Simulation summary

When Hg₂(SO₄)F₂ (C2/c, No. 15) is calculated with HSE06+D3, the net magnetic moment is 0.00 μB/formula unit.
When NbO₂(ClO₂) (P1, No. 1) is calculated with r²SCAN+rVV10, the net magnetic moment is 0.00 μB/formula unit.
We ran r²SCAN+rVV10 on VSeS (P6₃mc, No. 186) (remark: the magnetic order is undecided) and found that its net magnetic moment is 0.00 μB/formula unit.
When BaMn₂Sb₂ (I4/mmm, No. 139) is calculated with r²SCAN+rVV10, the net magnetic moment is 0.00 μB/formula unit.
When Nb₂Cu (Fmmm, No. 69) is calculated with r2SCAN, the net magnetic moment is 0.00 μB/formula unit.
We ran r2SCAN on Ir₂Zn₃Sn₅ (P3̄, No. 147) and found that its net magnetic moment is 0.00 μB/formula unit.
We ran BEEF-vdW on MnCu₂Ga (Fm3̄m, No. 225) and found that its net magnetic moment is 3.52 μB/formula unit.
We ran rev-vdW-DF2 on RhHg₂ (P4/mmm, No. 123) and found that its net magnetic moment is 0.00 μB/formula unit.
When Fe₃Pt₂Co₃ (P4̄m2, No. 115) is calculated with LDA (remark: another spin order may be lower), the net magnetic moment is 13.31 μB/formula unit.
When Mn3Pb (Fm-3m) is calculated with vdW-DF-cx (remark: not the ground state), the net magnetic moment is 10.73 μB/formula unit.
When SrCr₂O₄ (P2₁/m, No. 11) is calculated with r²SCAN+U, the net magnetic moment is 0.00 μB/formula unit.
When WMo₂BC (Cmcm, No. 63) is calculated with r2SCAN, the net magnetic moment is 0.00 μB/formula unit.